Crystal & Symmetry & Case & Theory & Result \\
\hline
Tl₂SiS₃ & P1̄, triclinic & missing silicon atom & r²SCAN+rVV10 with HSE06 band edges & transition level (2-/4-) above Ev 1.65 eV; transition level (2-/4-) below Ec 0.99 eV \\
SrMgZn₂H₈ & Cmmm, orthorhombic & - & PET-MAD-S 1.6+D3(BJ) (machine-learned potential) & volume 10.6 A^3/atom \\
ordered BaTe₀.₇₅S₀.₂₅ & P2/c, monoclinic & - & r²SCAN+rVV10 & bulk elastic modulus 35 GPa \\
CaLaIr & P3m1, trigonal & - & HSE & lowest optical phonon frequency at Γ (imaginary shown as negative) 87.39 1/cm \\